First-principles data

Q: What does r²SCAN+rVV10 give for monoclinic C6H4BO2Br (space group C2/c, #15)?
A: The first-order pressure coefficient of the electronic gap is -227 meV/GPa, the calculated dE_g/d ln V is 2.44 eV, the calculated direct band gap deformation potential ∂E_g,dir/∂ln V is 2.45 eV and the K is 10.7 GPa.

Q: What does r²SCAN+rVV10 give for Ba4CuInS6 (space group P21/c)?
A: The first-order pressure coefficient of the electronic gap is -59.8 meV/GPa, the calculated dE_g/d ln V is 2.29 eV, the calculated direct band gap deformation potential ∂E_g,dir/∂ln V is 2.29 eV and the K is 38.3 GPa.

Task: estimate the r²SCAN result for monoclinic Sr2CaF7 (space group C2/m, #12).
Answer: first-order pressure coefficient of the electronic gap 5.6 meV/GPa, calculated dE_g/d ln V -0.44 eV, calculated direct band gap deformation potential ∂E_g,dir/∂ln V -0.50 eV, logarithmic volume derivative of the magnetic moment 0.05 and K 78.1 GPa

Q: What does r²SCAN+rVV10 give for trigonal Cd5TeSe4 (space group P3m1, #156)?
A: The first-order pressure coefficient of the electronic gap is 20.2 meV/GPa, the calculated dE_g/d ln V is -1.03 eV, the calculated direct band gap deformation potential ∂E_g,dir/∂ln V is -1.03 eV and the K is 51.1 GPa.

Q: What does r²SCAN give for cubic Zn4OS3 (space group P-43m, #215)?
A: The first-order pressure coefficient of the electronic gap is 19.5 meV/GPa, the calculated dE_g/d ln V is -1.78 eV, the calculated direct band gap deformation potential ∂E_g,dir/∂ln V is -1.78 eV and the K is 91.2 GPa.

Task: estimate the r²SCAN result for tetragonal Cd2Ge7O16 (space group P-4b2, #117).
Answer: first-order pressure coefficient of the electronic gap 58.5 meV/GPa, calculated dE_g/d ln V -7.70 eV, calculated direct band gap deformation potential ∂E_g,dir/∂ln V -7.46 eV and K 131 GPa

Q: What does r²SCAN give for rhombohedral tribarium diarsenate (Ba3(AsO4)2) (space group R-3m, #166)?
A: The first-order pressure coefficient of the electronic gap is 68.0 meV/GPa, the calculated dE_g/d ln V is -5.25 eV, the calculated direct band gap deformation potential ∂E_g,dir/∂ln V is -4.77 eV and the K is 77.2 GPa.

Task: estimate the r²SCAN+rVV10 result for orthorhombic calcium chlorite (Ca(ClO2)2) (space group Ccce, #68).
Answer: first-order pressure coefficient of the electronic gap -61.6 meV/GPa, calculated dE_g/d ln V 2.03 eV, calculated direct band gap deformation potential ∂E_g,dir/∂ln V 2.13 eV and K 32.9 GPa

Task: estimate the r²SCAN result for monoclinic Sr2Ti4O9F2 (space group C2/m, #12).
Answer: first-order pressure coefficient of the electronic gap -3.6 meV/GPa, calculated dE_g/d ln V 0.44 eV and K 124 GPa

Q: What does r²SCAN give for orthorhombic BiAlO4 (space group Cmmm, #65)?
A: The first-order pressure coefficient of the electronic gap is 44.6 meV/GPa, the calculated dE_g/d ln V is -8.59 eV, the calculated direct band gap deformation potential ∂E_g,dir/∂ln V is -8.59 eV and the K is 193 GPa.

Q: What does r²SCAN+U give for cubic Rb2KMoF6 (space group Fm-3m, #225)?
A: The first-order pressure coefficient of the electronic gap is 58.1 meV/GPa, the calculated dE_g/d ln V is -2.30 eV, the calculated direct band gap deformation potential ∂E_g,dir/∂ln V is -2.67 eV, the logarithmic volume derivative of the magnetic moment is 0.01 and the K is 39.7 GPa.

Q: What does r²SCAN+U+rVV10 give for monoclinic (NH4)2Mn3(P2O7)2·2H2O (space group P2_1/c, #14)?
A: The first-order pressure coefficient of the electronic gap is 14.8 meV/GPa, the calculated dE_g/d ln V is -0.83 eV, the calculated direct band gap deformation potential ∂E_g,dir/∂ln V is -0.83 eV, the logarithmic volume derivative of the magnetic moment is 0.02 and the K is 56.0 GPa.

Task: estimate the r²SCAN+U+rVV10 result for monoclinic C6H13Cl2Fe2NO11 (space group Cc, #9).
Answer: first-order pressure coefficient of the electronic gap -28.5 meV/GPa, calculated dE_g/d ln V 0.53 eV, calculated direct band gap deformation potential ∂E_g,dir/∂ln V 0.51 eV, logarithmic volume derivative of the magnetic moment 0.02 and K 18.7 GPa

When SrTiO3 (perovskite, cubic, Pm-3m) is measured, the bulk modulus is 174.1 GPa (298 K, adiabatic, from single-crystal elastic constants, ultrasonic pulse).
Task: estimate the r²SCAN result for rhombohedral strontium titanium oxide (SrTiO3) (space group R-3, #148).
Answer: first-order pressure coefficient of the electronic gap 16.2 meV/GPa, calculated dE_g/d ln V -2.05 eV, calculated direct band gap deformation potential ∂E_g,dir/∂ln V -1.94 eV and K 127 GPa

Q: What does r²SCAN+U give for V2(PO4)3 (space group P-1)?
A: The first-order pressure coefficient of the electronic gap is 17.5 meV/GPa, the calculated dE_g/d ln V is -1.07 eV, the calculated direct band gap deformation potential ∂E_g,dir/∂ln V is -0.52 eV, the logarithmic volume derivative of the magnetic moment is 0.48 and the K is 61.0 GPa.

Q: What does r²SCAN give for Ru(TeO3)2 (space group P21/c)?
A: The first-order pressure coefficient of the electronic gap is 34.2 meV/GPa, the calculated dE_g/d ln V is -0.97 eV, the calculated direct band gap deformation potential ∂E_g,dir/∂ln V is -0.97 eV, the logarithmic volume derivative of the magnetic moment is 0.01 and the K is 28.4 GPa.